First-principles data

formula; symmetry; system; method; remark; result
Ba₄Sn₃O₁₀; No. 139; -; r²SCAN; -; "Pugh's ductility index (B/G) 1.76; longitudinal sound velocity 5.82 km s⁻¹; shear wave velocity 3.31 km s⁻¹; average acoustic velocity 3.68 km s⁻¹; Debye temperature (ΘD) 444 K; κph,min 1.1 W m-1 K-1"
Y2O2(O2); C2/m; -; GW (G0W0 from r2SCAN); -; calculated band-gap energy 6.49 eV
CaYPd4Al2; P-6m2; -; GGA-PBEsol; -; "lowest zone-center optical phonon frequency (negative if imaginary) 68.68 1/cm; basal-plane ρe-ph at 300 K 11.94 micro-ohm cm; phonon-limited electrical resistivity ρc at 300 K 22.65 micro-ohm cm; dimensionless electron–phonon coupling λel-ph 0.330; average distance an electron travels between collisions at 300 K 8.908 nm"
Ca3SbP; Cmcm; -; r2SCAN+rVV10; -; "stiffness coefficient c11 88.8 GPa; stiffness coefficient c12 25.5 GPa; stiffness coefficient c13 19.6 GPa; stiffness coefficient c22 63.4 GPa; stiffness coefficient c23 36.4 GPa; stiffness coefficient c33 80.5 GPa"
Sr₃US₆; No. 167; -; r2SCAN+rVV10; -; "mean Bader charge on strontium atoms 1.56 e; mean Bader charge on uranium atoms 2.15 e; mean Bader charge on sulfur atoms -1.14 e"
CoNpI₆; No. 12; -; r2SCAN+U+rVV10; -; "mass per unit volume 5.57 g cm⁻³; heat of formation with spin-orbit effects included -0.778 eV atom⁻¹"
AgInSbS₄(011) surface; No. 74; In termination above Ag and, on the other side, Ag termination above 4 S; r²SCAN; -; "average surface energy 0.40 J m-2; average isotropic surface stress (positive = tensile) 0.5 N/m"
KTl₂VSe₄; No. 121; -; r2SCAN+rVV10; -; "Vzz(V) 2.58 ×10²¹ V/m²; asymmetry parameter of the electric field gradient at V 0.00; absolute value of eQV_zz/h at the vanadium nucleus 3.24 MHz; position of the highest-frequency peak in the vanadium NQR spectrum 0.695 MHz; Vzz(Se) -5.79 ×10²¹ V/m²; asymmetry parameter of the electric field gradient at Se 0.97"
Ca3Ga3TaSi2O14; P321; -; r²SCAN; -; "square root of the c-axis mean-square displacement (MSD) of Ca at 298 K 0.099 Å; root-mean-square displacement of calcium perpendicular to the c axis at 298 K 0.139 Å; square root of the c-axis mean-square displacement (MSD) of Ga at 298 K 0.076 Å; root-mean-square displacement of gallium perpendicular to the c axis at 298 K 0.081 Å; square root of the c-axis mean-square displacement (MSD) of Ta at 298 K 0.065 Å; root-mean-square displacement of tantalum perpendicular to the c axis at 298 K 0.074 Å"
YFe₃Co₂(112̄1) surface; No. 191; -; r²SCAN; -; surface energy σ 2.01 J m-2
MgCuP(112̄0) surface; No. 186; 9.9 Å slab; HSE; doubtful: the cells may differ in a second way, such as a distortion that only some of them made, so their differences needn't come from the stated change; surface energy σ 0.69 J m-2
Zr₃Ni₂RhZn₃; No. 189; -; r²SCAN; -; "occupation n_4d per Zr atom 3.3; occupied Zr 4d band centre relative to EF -2.27 eV; occupation n_3d per Ni atom 8.8; occupied Ni 3d band centre relative to EF -2.28 eV; occupation n_4d per Rh atom 8.6; occupied Rh 4d band centre relative to EF -2.68 eV"
Al₅Sb₃Se₃; No. 25; -; GGA-PBEsol; -; "GH 18.53 GPa; isotropic Young's modulus in the Voigt–Reuss–Hill (VRH) scheme 47.23 GPa; Voigt-Reuss-Hill Poisson ratio ν_VRH 0.274"
silver tricyanomethanide; No. 46; -; SevenNet-0+D3(BJ) (machine-learned potential); doubtful: it relaxed to a cell whose proportions differ from the given one's by over 8%; ΔHf 0.41 eV atom⁻¹
Fe₂Co(101̄0) surface; No. 164; 13.7 Å slab; HSE; -; calculated band-gap energy 0.00 eV
Sc5Ni3; Pnma; -; r²SCAN; -; total magnetic moment per atom 0.00 μB per atom
ZnAl2Se2S2; C2; -; r²SCAN; -; constant-volume specific heat (Cv, 298 K) 0.451 J/g·K
L12 zirconium trialuminide(110) surface; No. 221; half a plane of ZrAl termination above 2 Al; r²SCAN; -; "change in distance of the outermost Al atoms from the slab midplane on relaxation 0.01 Å; change in distance of the outermost Zr atoms from the slab midplane on relaxation -0.15 Å"
beta-Li3TaO4; C2/c; interstitial H; HSE; -; "(+/-) charge transition level above the VBM 4.71 eV; (+/-) charge transition level below the CBM 1.51 eV"
CsKIBr; No. 160; -; r2SCAN+rVV10; -; calculated minimum direct band gap with spin-orbit coupling 4.05 eV
K₂NaYF₆; No. 225; electrons; HSE06 + spin-orbit coupling; -; "S (300 K, doping 1e+18 cm⁻³) -419 μV/K; S (300 K, doping 1e+19 cm⁻³) -227 μV/K; S (300 K, doping 1e+20 cm⁻³) -76 μV/K"
Ta2Ni2Ir; P4/mbm; -; r²SCAN; -; "total DOS at the Fermi energy calculated with SOC 0.33 per eV per atom; cohesive energy including spin-orbit coupling 6.58 eV atom⁻¹"
ordered Ga₀.₂₅Al₀.₇₅N; No. 6; -; r²SCAN; -; largest ωLO among the polar modes 884 1/cm
Janus SnSSe; -; sheet, 5L; r2SCAN+D3(BJ); -; cleavage energy Ecl 0.32 J m-2